Calculated properties

Tl2YPuS4 in P2/m
functional: r2SCAN+rVV10
electric field gradient Vzz at Y: 2.00 ×10²¹ V/m²
η of the EFG at Y: 0.02

Cs₂Ac₂NpSe₆ (cesium actinium neptunium selenide) in C2/m, #12
functional: r2SCAN+rVV10
electric field gradient Vzz at Cs: -8.33 ×10²¹ V/m²
η of the EFG at Cs: 0.21
Cs NQCC (absolute value): 0.691 MHz
maximum cesium nuclear quadrupole resonance (NQR) frequency: 0.147 MHz
electric field gradient Vzz at Ac: 14.7 ×10²¹ V/m²
η of the EFG at Ac: 0.03

Ti₂Mn₂C₃ (titanium manganese carbide) in C2/m, #12
functional: r²SCAN
electric field gradient Vzz at Ti: 4.74 ×10²¹ V/m²
η of the EFG at Ti: 0.13
Ti NQCC (absolute value): 28.3 MHz
maximum titanium nuclear quadrupole resonance (NQR) frequency: 6.06 MHz
electric field gradient Vzz at Mn: -4.19 ×10²¹ V/m²
η of the EFG at Mn: 0.11

Y4SnGeN in Cmcm
functional: r²SCAN
electric field gradient Vzz at Sn: -6.10 ×10²¹ V/m²
η of the EFG at Sn: 0.06
electric field gradient Vzz at Ge: -4.46 ×10²¹ V/m²
η of the EFG at Ge: 0.03
Ge NQCC (absolute value): 21.1 MHz
maximum germanium nuclear quadrupole resonance (NQR) frequency: 3.52 MHz

MnPdO6 in P1
functional: r2SCAN+rVV10
electric field gradient Vzz at Mn: 10.2 ×10²¹ V/m²
η of the EFG at Mn: 0.34
Mn NQCC (absolute value): 81.2 MHz
maximum manganese nuclear quadrupole resonance (NQR) frequency: 23.8 MHz

Ti₃TeO₈ in P1, #1
functional: r²SCAN
electric field gradient Vzz at Te: -46.0 ×10²¹ V/m²
η of the EFG at Te: 0.07

Y-Hf-Rh compound YHfRh in Imma, #74
functional: r²SCAN
electric field gradient Vzz at Y: 6.70 ×10²¹ V/m²
η of the EFG at Y: 0.28
electric field gradient Vzz at Hf: 23.9 ×10²¹ V/m²
η of the EFG at Hf: 0.82
Hf NQCC (absolute value): 1951 MHz
maximum hafnium nuclear quadrupole resonance (NQR) frequency: 388 MHz

UNTe in P4/nmm, #129
functional: r²SCAN
electric field gradient Vzz at N: -0.18 ×10²¹ V/m²
η of the EFG at N: 0.67
N NQCC (absolute value): 0.087 MHz
maximum nitrogen nuclear quadrupole resonance (NQR) frequency: 0.079 MHz
electric field gradient Vzz at Te: -1.80 ×10²¹ V/m²
η of the EFG at Te: 0.77

Rb₃NpO₄(OH)₂·3H₂O in C2/c, #15
functional: r²SCAN
electric field gradient Vzz at Np: -67.8 ×10²¹ V/m²
η of the EFG at Np: 0.37

Sr2AgGeSi2 in Fmmm
functional: r²SCAN
electric field gradient Vzz at Ag: 14.3 ×10²¹ V/m²
η of the EFG at Ag: 0.33
electric field gradient Vzz at Ge: 4.81 ×10²¹ V/m²
η of the EFG at Ge: 0.54
Ge NQCC (absolute value): 22.8 MHz
maximum germanium nuclear quadrupole resonance (NQR) frequency: 3.71 MHz

SrLaCuSi₃ (strontium lanthanum copper silicide) in Fmmm, #69
functional: r²SCAN
electric field gradient Vzz at Sr: -1.24 ×10²¹ V/m²
η of the EFG at Sr: 0.63
Sr NQCC (absolute value): 9.15 MHz
maximum strontium nuclear quadrupole resonance (NQR) frequency: 1.47 MHz
electric field gradient Vzz at La: 1.75 ×10²¹ V/m²
η of the EFG at La: 0.45

Ba₃NbP₃O in Pnma, #62
functional: r2SCAN+rVV10
electric field gradient Vzz at Nb: -5.66 ×10²¹ V/m²
η of the EFG at Nb: 0.03
Nb NQCC (absolute value): 43.8 MHz
maximum niobium nuclear quadrupole resonance (NQR) frequency: 7.30 MHz
electric field gradient Vzz at O: -0.51 ×10²¹ V/m²
η of the EFG at O: 0.57